Computed values

- TlMnTaO4 (space group P4_322, No. 95): PBE+U conventional cell volume (28 atoms) 413.8 Å³
- Pt2CuAl (space group Pmmm, No. 47): DFT-PBEsol cell volume (Z = 1) 54.43 Å³, volume per atom 13.61 Å³
- Cm2CF2 (space group P-3m1): DFT (r2SCAN) conventional cell volume 81.50 Å³, number of atoms in the cell 5, volume per atom 16.30 Å³
- Cu11Al9 (space group P2/m, No. 10): DFT (r2SCAN) cell volume 270.4 Å³, number of atoms in the cell 20, volume per atom 13.52 Å³